DFT results

Task: estimate the r2SCAN+rVV10 result for beta-Fe4Se5.
Answer: volume of the conventional unit cell (18 atoms) 410.4 Å³

Q: What does PET-OMat-S (machine-learned potential) give for Ti3Mo3Al2C4 in P3m1?
A: The volume of the conventional unit cell (12 atoms) is 150.2 Å³.

Task: estimate the PBEsol result for Ga2AsSb in Cm.
Answer: unit-cell volume 407.7 Å³, number of formula units Z 4 and volume per atom 25.48 Å³

Task: estimate the PET-OMAD-S (machine-learned potential) result for Mo4Cu in P-1.
Answer: unit-cell volume (5 atoms) 73.48 Å³

Task: estimate the r2SCAN+rVV10 result for RbCuSe in Pmma.
Answer: unit cell volume (6 atoms) 172.4 Å³ and volume per atom 28.74 Å³

Task: estimate the r2SCAN result for Mo2Ru3Ag2Rh in Amm2.
Answer: conventional cell volume (16 atoms) 236.4 Å³

Task: estimate the PBEsol result for VCu2 in I4/mmm.
Answer: unit cell volume 71.00 Å³ and number of formula units Z 2

Task: estimate the r2SCAN result for Hf4Pd in I4/mmm.
Answer: volume of the unit cell 205.5 Å³ and number of formula units Z 2

Task: estimate the r2SCAN+rVV10 result for Hg5Se in C2/m.
Answer: volume of the unit cell 300.8 Å³ and number of atoms in the cell 12

Task: estimate the SevenNet-l3i5 (machine-learned potential) result for NbCoNiAl in F-43m.
Answer: unit cell volume (16 atoms) 212.4 Å³ and volume per atom 13.27 Å³

Q: What does r2SCAN give for Ti2IrPdSi4 in Pm?
A: The cell volume V is 116.2 Å³, the number of atoms in the cell is 8 and the volume per atom is 14.53 Å³.

Task: estimate the r2SCAN result for RbLaF4 in Pnma.
Answer: unit-cell volume 402.5 Å³ and number of atoms in the cell 24

Task: estimate the r2SCAN result for MnNi2Pt in P4/mmm.
Answer: unit cell volume (Z = 1) 50.20 Å³

Task: estimate the LDA+U result for FeO4 in I-42m.
Answer: volume of the conventional unit cell 114.2 Å³ and number of atoms in the cell 10

Q: What does r2SCAN give for vacancy-ordered double perovskite cesium tin(IV) chloride?
A: The unit cell volume (Z = 4) is 1152 Å³.

Task: estimate the MACE-MPA-0 (machine-learned potential) result for CoAuSn4 in P4/mmm.
Answer: unit cell volume (Z = 1) 137.8 Å³ and volume per atom 22.97 Å³

Q: What does MACE-MPA-0 (machine-learned potential) give for Ca3NiAl3Si2 in P-62m?
A: The cell volume is 174.8 Å³ and the number of formula units Z is 1.

Q: What does r2SCAN give for MgCd2Hg2Te5 in I-4m2?
A: The unit cell volume (20 atoms) is 701.2 Å³.

Q: What does r2SCAN give for La6CoIn2 in P-62m?
A: The cell volume is 276.8 Å³, the number of atoms in the cell is 9 and the volume per atom is 30.75 Å³.

Task: estimate the PBE result for YNb2CN2 in P-3m1.
Answer: cell volume V 72.30 Å³ and number of atoms in the cell 6

Task: estimate the GFN1-xTB (tight binding) result for GeSi2 in P-3m1.
Answer: unit cell volume 136.7 Å³ and number of atoms in the cell 6

Q: What does HSE06 give for YBiV2O8 in I-4m2?
A: The volume of the conventional unit cell (Z = 2) is 330.3 Å³.

Q: What does r2SCAN give for Pd2HfIn in Fm-3m?
A: The unit cell volume is 280.5 Å³, the number of formula units Z is 4 and the volume per atom is 17.53 Å³.

Task: estimate the HSE06 result for K2MgGeTe4 in I-42m.
Answer: unit-cell volume 541.9 Å³, number of formula units Z 2 and volume per atom 33.87 Å³

Task: estimate the r2SCAN result for Mn2Fe3Al3 in Cm.
Answer: volume of the conventional unit cell 208.3 Å³ and number of atoms in the cell 16

Q: What does PBE give for GeSiCSn in P3m1?
A: The unit cell volume (4 atoms) is 76.03 Å³.

Task: estimate the r2SCAN+U result for NiCr3O6 in Ia-3.
Answer: conventional cell volume 787.2 Å³ and number of atoms in the cell 80

Task: estimate the HSE06 result for AuGaSTe in Cc.
Answer: volume of the conventional unit cell (Z = 4) 430.4 Å³ and volume per atom 26.90 Å³

Q: What does HSE06+D3 give for SbOCl2 in Cm?
A: The cell volume V is 356.2 Å³, the number of formula units Z is 4 and the volume per atom is 22.26 Å³.

Q: What does r2SCAN give for Cu2Cd3HgGa2Se8 in C2?
A: The volume of the unit cell is 809.5 Å³ and the number of formula units Z is 2.

Task: estimate the AM05 result for TiSi2-type RuAl2.
Answer: conventional cell volume (Z = 8) 328.0 Å³

Task: estimate the PET-OMat-S (machine-learned potential) result for SrFeCr2O8 in P-3m1.
Answer: cell volume V 182.7 Å³, number of formula units Z 1 and volume per atom 15.22 Å³